DFT results

Compound; Space group; Method; Result
Ca8RhSn2; C2/m; DFT-r2SCAN; DOS(EF) (with SOC) 0.47 per eV per atom
Rb2NpO4; I4/mmm; r2SCAN+rVV10; "κ-weighted median phonon MFP (r2SCAN, BTE, 300 K) 11.0 nm; four-phonon scattering rate of heat-carrying phonons normalized to their total rate at room temperature (Boltzmann equation, r2SCAN functional) 12.6 %"
Na2U2SiO8F2; I41/amd; DFT-HSE06; calculated band-gap energy 4.23 eV
ScSbS3; R3m; DFT-HSE06; calculated minimum vertical gap between the valence and conduction bands 1.64 eV